DFT (r2SCAN) run on TiCuCoAl (F-43m, No. 216) (remark: doubtful: a missing or small moment may come from starting with too little spin, or none) finished: lowest ω_opt(Γ) (< 0 if imaginary) = 130.4 cm⁻¹
hybrid DFT (HSE06) run on Ti4In3 (P6/mmm) finished: lowest ω_opt(Γ) (< 0 if imaginary) = 60.14 cm⁻¹
HSE03 run on BaPt (P63/mmc) finished: lowest ω_opt(Γ) (< 0 if imaginary) = 55.29 cm⁻¹
SOGGA run on BaMgCu2 (R-3m, No. 166), at the lattice parameters of BaMgAu2 finished: lowest ω_opt(Γ) (< 0 if imaginary) = 58.70 cm⁻¹
rigid-ion Morse (force field) run on Mg4SnGeO8 (F-43m, No. 216) finished: lowest ω_opt(Γ) (< 0 if imaginary) = 147.0 cm⁻¹
DFT (LDA) run on ScRuNiIn (F-43m) finished: lowest ω_opt(Γ) (< 0 if imaginary) = 169.7 cm⁻¹
GFN1-xTB (tight binding) run on Ge7Si (Cm, No. 8) finished: lowest ω_opt(Γ) (< 0 if imaginary) = 51.84 cm⁻¹
DFT (PBEsol) run on NaHSe (R-3m) finished: lowest ω_opt(Γ) (< 0 if imaginary) = 73.71 cm⁻¹
DFT (PBEsol) run on Al5As2Sb3 (R3m, No. 160) finished: lowest ω_opt(Γ) (< 0 if imaginary) = 38.84 cm⁻¹, orientation-averaged phonon thermal conductivity at room temperature = 26.54 W/m·K, lattice thermal conductivity perpendicular to the c axis at room temperature = 30.02 W/m·K, average lattice thermal conductivity of the isotopically pure crystal at room temperature = 26.91 W/m·K
DFT (PBEsol) run on Nb5Pb (Cmmm) finished: lowest ω_opt(Γ) (< 0 if imaginary) = 81.09 cm⁻¹
PET-OMAD-S (machine-learned potential) run on Mg2HgZn2Te5 (R3m, No. 160) finished: lowest ω_opt(Γ) (< 0 if imaginary) = 15.56 cm⁻¹
hybrid DFT (HSE06) run on VPd2 (Immm, No. 71) finished: lowest ω_opt(Γ) (< 0 if imaginary) = 136.6 cm⁻¹
DFT (r2SCAN) run on Ti2W3 (R-3m, No. 166), ε_biax = +3% in the (0001) plane finished: lowest ω_opt(Γ) (< 0 if imaginary) = 138.9 cm⁻¹
DFT (PBEsol) run on MgAsTe (Pmn21) finished: lowest ω_opt(Γ) (< 0 if imaginary) = 38.35 cm⁻¹
SevenNet-l3i5 (machine-learned potential) run on ScGa2AlN4 (Pmm2, No. 25) finished: lowest ω_opt(Γ) (< 0 if imaginary) = 130.9 cm⁻¹
rVV10 run on PdPbS4 (C2/m, No. 12) finished: lowest ω_opt(Γ) (< 0 if imaginary) = 76.05 cm⁻¹